Calculated properties

crystal	symmetry	system	functional	minimum of the magnetic-ion character at the VBM and at the CBM (DMFT, 0 if gapless or if the gap is set by a wide band) [%]
Sc2Mn3Co	C2/m, no. 12	double counting: fixed, bands: pbesol, kelvin: 600	PBEsol+DMFT at 600 K with a fixed double counting	0.00
Sr2NbO4	I4/mmm, no. 139	u: 3.1, double counting: following, bands: pbesol, kelvin: 600	PBEsol+DMFT at 600 K with U = 3.1 eV	0.00